With r2SCAN with HSE06 band edges, we obtain for Ru on H-terminated diamond(001) (remark: this method failed its lab check) an E_c − E_F at the interface of 4.91 eV and an E_F − E_v at the interface of 0.39 eV.
Calculations on trigonal TiTe₂(0001)/rhombohedral GeTe(11-20) with r2SCAN+rVV10 with HSE06 band edges (remark: this method failed a lab check: a barrier's change between two metals on one substrate) yield an E_c − E_F at the interface of 0.791 eV.
With r2SCAN+rVV10 with HSE06 band edges, we obtain for CrB-type NiB(010)/cubic CdS(100) (remark: this method failed a lab check: a barrier's change between two metals on one substrate) an E_c − E_F at the interface of 0.53 eV and an E_F − E_v at the interface of 1.58 eV.
Calculations on pyrochlore Bi₂Ru₂O₇(111)/orthorhombic Ag₃PS₄(010) with r2SCAN+rVV10 with HSE06 band edges (remark: this method failed a lab check: a barrier's change between two metals on one substrate) yield an E_c − E_F at the interface of 0.80 eV and an E_F − E_v at the interface of 1.49 eV.
With r2SCAN with HSE06 band edges, we obtain for the YAu/Ge(111) metal-semiconductor junction (remark: this method failed its lab check) an E_c − E_F at the interface of 0.31 eV and an E_F − E_v at the interface of 0.35 eV.
Calculations on L10 NbIr(101)/α-AlAsO₄(01-12) with r2SCAN+rVV10 with HSE06 band edges (remark: this method failed a lab check: a barrier's change between two metals on one substrate) yield an E_c − E_F at the interface of 1.25 eV and an E_F − E_v at the interface of 4.98 eV.
Calculations on hexagonal Mg(0001)/cubic SiGe(110) with r2SCAN+rVV10 with HSE06 band edges (remark: this method failed a lab check: a barrier's change between two metals on one substrate) yield an E_c − E_F at the interface of 0.623 eV and an E_F − E_v at the interface of 0.385 eV.
With r2SCAN+rVV10 with HSE06 band edges, we obtain for TaN(10-11) [P-6m2]/mullite-type Bi₂Al₄O₉(010) (remark: this method failed a lab check: a barrier's change between two metals on one substrate) an E_c − E_F at the interface of 1.11 eV and an E_F − E_v at the interface of 2.75 eV.